| crystal | space group | system | functional | remark | effective mass of electrons [m₀] |
|---|---|---|---|---|---|
| C14H26CoO20S2 | P-1 | - | r²SCAN+U+rVV10 | - | 4.40 |
| CdZnMg4O6 | C2, no. 5 | - | GAM | - | 0.27 |
| Cd2PdRb2Cl8 | C2/m, no. 12 | - | WC | - | 2.74 |
| gadolinium oxynitrate (GdO(NO3)) | Aem2, no. 39 | - | r²SCAN+rVV10 | - | 4.10 |
| SnSrS2 | R-3m, no. 166 | - | HSE06 | - | 0.28 |
| strontium orthotellurate (Sr3TeO6) | P21/c, no. 14 | - | r²SCAN | - | 0.50 |
| Y5GaS9 | P-1 | - | r²SCAN+rVV10 | - | 0.70 |
| ScHTe | P-6m2, no. 187 | - | r²SCAN | - | 0.59 |
| In2ZnMg2Se6 | P1, no. 1 | - | PBEsol | - | 0.13 |
| Al5P3Sb2 | R3m | - | r²SCAN | - | 0.35 |
| ordered Mg0.5Zn0.5Te | R3m, no. 160 | carriers: electrons | HSE06 with spin-orbit coupling where it matters, over all directions | - | 0.15 |
| C16H12N8Se2 | P-1, no. 2 | - | r²SCAN+D3(BJ) | doubtful | 5.87 |
| Na3HgAs | P21/m | - | r²SCAN+rVV10 | - | 0.18 |
| Mo5Fe3Co2Sr10O30 | P-1, no. 2 | - | r²SCAN+U | - | 5.20 |
| InGeF5 | Immm, no. 71 | - | r²SCAN | - | 0.83 |
| MnLi5Cl8 | Cmmm, no. 65 | - | r²SCAN+U | - | 5.50 |
| AuSrO2 | C2/m, no. 12 | under uniaxial strain of -1.5% in the [010] direction | WC | - | 0.44 |
| Rb3CaMn2Cl9 | P-3m1 | - | r²SCAN+U+rVV10 | - | 6.00 |
| MgZn2CdTeSSe2 | Pm | - | r²SCAN | - | 0.15 |
| barium bromosilicate (Ba5SiO4Br6) | C2/c, no. 15 | - | r²SCAN+rVV10 | - | 0.61 |
| Dy3ONS2 | C2/m | - | r²SCAN | - | 1.00 |
| Ba2LaSbO6 | C2/m | - | r²SCAN | - | 0.62 |
| CsRb2KCl4 | P2/m | - | r²SCAN+rVV10 | - | 0.44 |
| C5H5Cl3Ti | P21/m, no. 11 | 1.5 GPa | r²SCAN | doubtful: the cell may not be fully relaxed | 4.12 |
| GdWO4Br | P-1 | - | r²SCAN | - | 3.30 |
| C10H12IN5O3 | P21, no. 4 | - | r²SCAN+rVV10 | - | 19.00 |
| RuLi6N4 | P42/nmc, no. 137 | - | r²SCAN | - | 3.10 |
| C8H14Cl2Cu2N4S2 | P21/c, no. 14 | - | r²SCAN+rVV10 | - | 16.00 |
| Re3MgLa5O16 | P-1, no. 2 | - | r²SCAN | - | 24.00 |
| ordered Mg0.25Zn0.75SiO3 | C2, no. 5 | - | PBEsol | - | 0.47 |
| RuMnLiO6 | C2, no. 5 | - | r²SCAN | - | 5.70 |
| RhCr2RbO8 | C2/m, no. 12 | - | r²SCAN | - | 1.30 |